DFT results

Crystal, Symmetry, Functional, Result
GeSi6Sn, R3m, DFT-PBE, volume of the conventional unit cell (hexagonal axes) 539.0 Å³; number of formula units Z 3
InLa3S6, Pnn2, DFT-r2SCAN, volume of the conventional unit cell (40 atoms) 974.4 Å³; volume per atom 24.36 Å³
Al2As2InN, Imm2, DFT-PBEsol, cell volume V 235.0 Å³; number of formula units Z 2; volume per atom 19.58 Å³
Au3C, R-3m, MACE-MPA-0 (machine-learned potential), volume of the unit cell (hexagonal axes) 229.6 Å³; number of formula units Z 3; volume per atom 19.14 Å³
AsBiK4Na2, P-6m2, DFT-r2SCAN, cell volume V 287.1 Å³; number of atoms in the cell 8
LaNi4Pt, F-43m, DFT-r2SCAN, volume of the unit cell (24 atoms) 347.8 Å³
RbSe2Ti, C2/c, DFT-r2SCAN, volume of the unit cell (Z = 4) 528.4 Å³
AsRh2SiSr, I4mm, DFT-PBEsol, unit cell volume (10 atoms) 178.5 Å³; volume per atom 17.85 Å³
Ba2Mn2O8Sr, R-3m, MACE-MPA-0 (machine-learned potential), "volume of the unit cell (hexagonal axes, 39 atoms) 606.7 Å³"
PdSiS3, C2/m, r2SCAN+rVV10, volume of the unit cell 413.3 Å³; number of formula units Z 4
A15 GaV3, Pm-3n, DFT-r2SCAN, unit-cell volume (8 atoms) 107.4 Å³; volume per atom 13.43 Å³
orthorhombic LaO3Ti, Pnma, r2SCAN+U, cell volume 252.4 Å³; number of atoms in the cell 20
Ti4GaAlN2, P-6m2, DFT-r2SCAN, conventional cell volume 103.8 Å³; number of formula units Z 1
Y6ScInN8, P2/m, PET-OMAD-S (machine-learned potential), volume of the unit cell 218.6 Å³; number of atoms in the cell 16
CaO6PbTi2, P4/mmm, r2SCAN+rVV10, conventional cell volume (Z = 1) 117.2 Å³
Zr4SnS10, C2/m, r2SCAN+D3(BJ), cell volume V 685.7 Å³; number of formula units Z 2; volume per atom 22.86 Å³
Al2CuIrMo2, F222, DFT-PBEsol, unit cell volume 352.2 Å³; number of atoms in the cell 24
AcAlO3, Pm-3m, DFT-r2SCAN, volume of the conventional unit cell (Z = 1) 57.65 Å³
Dy3Se2Te, P-3m1, r2SCAN+rVV10, cell volume V 149.6 Å³; number of atoms in the cell 6
MnNi4, Cmmm, DFT-r2SCAN, unit cell volume (Z = 4) 221.0 Å³; volume per atom 11.05 Å³
cubic perovskite CdCsF3, -, DFT-PBE, unit-cell volume 94.29 Å³; number of atoms in the cell 5
Al2GaInZn, I4mm, DFT-PBEsol, cell volume V (10 atoms) 188.4 Å³
B2 BrCs, -, PET-MAD-S 1.6+D3(BJ) (machine-learned potential), cell volume 78.41 Å³; number of formula units Z 1
O4PbSn, I-4, DFT-r2SCAN, volume of the conventional unit cell (Z = 2) 253.9 Å³